Within DFT (r2SCAN), GdAgTl in P-6m2 is found to have an E_hull of 0.0 meV/atom, a cohesive energy of the solid of 3.34 eV/atom, a total DOS at the Fermi energy of 0.54 per eV per atom, a γ_bare of 3.84 mJ/(mol K²), a mass density of 10.76 g/cc and a ΔHf (incl. SOC) of -0.384 eV/atom.
Within DFT (r2SCAN), Al2 Ge1 La6 in P-62m, no. 189 is found to have an E_hull of 40 meV/atom, a cohesive energy of the solid of 4.28 eV/atom, a total DOS at the Fermi energy of 0.71 per eV per atom, a γ_bare of 14.94 mJ/(mol K²) and a mass density of 5.58 g/cc.
Within DFT (r2SCAN), Cu4 Hf1 Zn1 in F-43m, no. 216 is found to have an E_hull of 0.0 meV/atom, a cohesive energy of the solid of 4.07 eV/atom, a total DOS at the Fermi energy of 0.15 per eV per atom, a γ_bare of 2.10 mJ/(mol K²), a mass density of 10.31 g/cc and a ΔHf (incl. SOC) of -0.169 eV/atom.
Ag1 Ca1 Cl6 Cs2 in P4/mmm, no. 123 was studied in r²SCAN+rVV10, where its E_hull equals 34 meV/atom, its cohesive energy of the solid equals 3.50 eV/atom, its total DOS at the Fermi energy equals 0.29 per eV per atom, its γ_bare equals 6.7 mJ/(mol K²) and its mass density equals 3.60 g/cc.
Within DFT (r2SCAN), MgZn2WN4 in I-42m is found to have a vibrational contribution to the entropy at 50 K of 9.6 J/(mol K), a vibrational contribution to the entropy at 100 K of 38.4 J/(mol K), a vibrational contribution to the entropy at 200 K of 99.2 J/(mol K), a vibrational contribution to the entropy at 298 K of 152.0 J/(mol K), a vibrational contribution to the entropy at 600 K of 268.8 J/(mol K) and a vibrational contribution to the entropy at 1000 K of 364.8 J/(mol K).
Within DFT (PBEsol), As1 B2 P1 in P-4m2, no. 115 is found to have an absolute entropy at 298.15 K of 51.56 J/(mol K).
Within PBEsol+DMFT, the (110) surface of Co2ZnSi in Fm-3m (3.9 Å film) is found to have an electronic specific-heat coefficient γ of 27.644 mJ/(mol K²).
Within PBEsol+DMFT, Hf1 Nb1 S2 Te2 in P3m1, no. 156 is found to have an electronic specific-heat coefficient γ of 11.946 mJ/(mol K²).
Ca1 Fe1 Mn1 P2 in I-4m2, no. 119 was studied in DFT (r2SCAN), where its E_hull equals 84 meV/atom, its cohesive energy of the solid equals 4.14 eV/atom, its total DOS at the Fermi energy equals 0.28 per eV per atom, its γ_bare equals 3.25 mJ/(mol K²) and its mass density equals 4.22 g/cc.
La2Mg2Co in P4/mmm was studied in DFT (r2SCAN), where its E_hull equals 89 meV/atom, its cohesive energy of the solid equals 3.23 eV/atom, its total DOS at the Fermi energy equals 0.77 per eV per atom, its γ_bare equals 9.05 mJ/(mol K²) and its mass density equals 4.55 g/cc.
Within DFT (r2SCAN), Ba3Sr6Pt in R-3m is found to have an E_hull of 2 meV/atom, a cohesive energy of the solid of 2.50 eV/atom, a total DOS at the Fermi energy of 0.71 per eV per atom, a γ_bare of 16.7 mJ/(mol K²), a mass density of 3.42 g/cc and a ΔHf (incl. SOC) of -0.236 eV/atom.
defect chalcopyrite cadmium gallium sulfide (CdGa2S4) in I-4, no. 82 was studied in DFT (PBEsol), where its lowest zone-centre optic mode frequency (negative when imaginary) equals 81.34 1/cm, its linear CTE α_avg (300 K) equals 7.843 10⁻⁶/K, its Gruneisen gamma at 300 K equals 0.577, its isobaric heat capacity Cp at T = 300 K equals 157.85 J/(mol K) and its absolute entropy at 298.15 K equals 213.43 J/(mol K). Experiment gives it a heat capacity of 162 J/(mol K) (300 K) and a standard entropy of 226.1 J/(mol K) (298 K, heat capacity integration).